Simulation summary

(110) In2SnBr2I2 surface in C2/m, No. 12, 12.4 Å thick film
functional: HSEsol
calculated band-gap energy: 2.33 eV

Cs3Sc(AsO4)2 in P-3m1, No. 164
functional: HSE06
calculated band-gap energy: 5.85 eV

(100) TaPd surface in P4/nmm, No. 129, 8.2 Å thick film
functional: HSE06
calculated band-gap energy: 0.00 eV

NaBeAs in P-6m2, No. 187
functional: M06-2X
calculated band-gap energy: 3.11 eV

bcc SF6 in Im-3m
functional: HSE06+D3
calculated band-gap energy: 9.32 eV

LaPd8Au4 in I4/mmm
functional: r2SCAN
calculated band-gap energy: 0.00 eV

Zn2HfO4 in Pmn21, No. 31
functional: r2SCAN
calculated band-gap energy: 1.23 eV

CuInCr4Te8 in F-43m
functional: HSE06
calculated band-gap energy: 0.00 eV

Li3NpAs2 in P-3m1
functional: r2SCAN
calculated band-gap energy: 0.00 eV

Ba2Ag3In2 in Cmcm, No. 63
functional: r2SCAN
calculated band-gap energy: 0.00 eV

FeGeF6 in P-1
functional: HSE06
calculated band-gap energy: 3.57 eV

U2(PO4)3 in Cc, No. 9
functional: HSE06
calculated band-gap energy: 1.79 eV

BaSr7Fe8O24 in Pm-3m
functional: HSE06
calculated band-gap energy: 0.00 eV

Sc3B4O in Imm2
functional: r2SCAN
calculated band-gap energy: 0.00 eV

TlNpS2F in P21/m
functional: HSE06
calculated band-gap energy: 2.10 eV

magnesium pyroborate (Mg2B2O5) in P21/c, No. 14
functional: HSE06
calculated band-gap energy: 7.21 eV

In6Se3S2 in R-3m, No. 166
functional: HSE06
calculated band-gap energy: 0.00 eV

Rb3Tb2HoTe6 in C2/m
functional: HSE06
remark: 4f levels left out
calculated band-gap energy: 1.94 eV

Ag2MgSnS4 in I-4
functional: HSE06
calculated band-gap energy: 1.93 eV

Mn2PdO6 in P-31m, No. 162
functional: HSE06
calculated band-gap energy: 3.18 eV

C12H16CaCl2N4O4 in C2/c
functional: HSE06
calculated band-gap energy: 4.84 eV

Ni5(Se2O5)2(HSeO3)2Cl4 in C2/c, No. 15
functional: HSE06
calculated band-gap energy: 4.20 eV

HfTaSi in I4/mmm, No. 139
functional: r2SCAN
calculated band-gap energy: 0.00 eV

Al2PAs in Pmn21, No. 31, -1.2% strain applied along the [010] axis
functional: OFR2
calculated band-gap energy: 1.72 eV

CoAuIn3 in P3m1, at 3 GPa
functional: HSE06
calculated band-gap energy: 0.00 eV

Cd6ZnS7 in R3m
functional: GW (G0W0@r2SCAN)
calculated band-gap energy: 2.19 eV

NaZnAs in P-6m2, No. 187
functional: r2SCAN
calculated band-gap energy: 0.65 eV

KPbGaF6 in P312, No. 149
functional: HSE06
calculated band-gap energy: 5.71 eV

Ba2PdZrSe5 in Cmc21, No. 36
functional: r2SCAN+rVV10
calculated band-gap energy: 0.00 eV

V2AuC in R-3m, No. 166
functional: HSE06
calculated band-gap energy: 0.00 eV

NbRu2Fe in I4/mmm
functional: HSE06
calculated band-gap energy: 0.00 eV

MnPtPd2 in P4/mmm, No. 123
functional: HSE03
calculated band-gap energy: 0.00 eV